{"formula": "MoAs (molybdenum monoarsenide)", "sg": "#187", "case": "(11-20)-oriented surface, 6.6-Å-thick slab", "xc": "PBEsol+DMFT", "electronic specific heat coefficient [mJ/(mol K²)]": 4.048}
{"formula": "NbS2", "sg": "R-3m", "xc": "PBEsol+DMFT", "electronic specific heat coefficient [mJ/(mol K²)]": 5.307, "measured": "NbS2 (phase not stated): Sommerfeld coefficient = 10.71 mJ/(mol K²)"}
{"formula": "RuNiMgGa", "sg": "#216", "xc": "PBEsol+DMFT", "electronic specific heat coefficient [mJ/(mol K²)]": 4.648}
{"formula": "Ir3Ni", "sg": "#123", "xc": "PBEsol+DMFT", "electronic specific heat coefficient [mJ/(mol K²)]": 10.744}
{"formula": "TiAg4Al", "sg": "#65", "xc": "PBEsol+DMFT", "electronic specific heat coefficient [mJ/(mol K²)]": 8.070}
{"formula": "Fe2InB2", "sg": "Cmmm", "xc": "PBEsol+DMFT", "electronic specific heat coefficient [mJ/(mol K²)]": 25.880}
{"formula": "Mo2Ir3Co3", "sg": "#6", "case": "+0.5% strain applied along the [100] axis", "xc": "PBEsol+DMFT", "electronic specific heat coefficient [mJ/(mol K²)]": 29.744}
{"formula": "Al2NbB4", "sg": "#71", "xc": "PBEsol+DMFT", "electronic specific heat coefficient [mJ/(mol K²)]": 4.032}
{"formula": "CrCu2ZnN", "sg": "P4/mmm", "case": "-4.5% biaxial strain in the (001) plane, other dimensions held", "xc": "PBEsol+DMFT", "electronic specific heat coefficient [mJ/(mol K²)]": 30.105}
{"formula": "Sc2Fe2CoAl", "sg": "#12", "case": "under biaxial strain of +2% in the (100) plane", "xc": "PBEsol+DMFT", "electronic specific heat coefficient [mJ/(mol K²)]": 87.78}
{"formula": "MoSn3S4Se4", "sg": "P3m1", "xc": "PBEsol+DMFT", "electronic specific heat coefficient [mJ/(mol K²)]": 12.42}
{"formula": "L12 Pd3Sn", "case": "under biaxial strain of +1% in the (110) plane", "xc": "PBEsol+DMFT", "electronic specific heat coefficient [mJ/(mol K²)]": 1.560}
{"formula": "Pd2AgSn", "sg": "#12", "xc": "PBEsol+DMFT", "electronic specific heat coefficient [mJ/(mol K²)]": 4.908}
{"formula": "WFe2Ni", "sg": "I-4m2", "xc": "PBEsol+DMFT", "electronic specific heat coefficient [mJ/(mol K²)]": 63.88}
{"formula": "BaRuPF", "sg": "#129", "case": "uniaxial [100] strain of +2%, laterally clamped", "xc": "PBEsol+DMFT", "electronic specific heat coefficient [mJ/(mol K²)]": 3.948}
{"formula": "WMoGe2Si2", "sg": "#38", "xc": "PBEsol+DMFT", "electronic specific heat coefficient [mJ/(mol K²)]": 1.404}